Crystal & Space group & System & Theory & Electronic density of states near the Fermi level (within about 0.2 eV) [states/eV per atom] \\
\hline
GaAlHf6N & F-43m, No. 216 & at the lattice parameters of Hf6InGaN & MVS & 0.790 \\
Hf6IrGa2 & P-62m & at 8 GPa & r2SCAN & 0.868 \\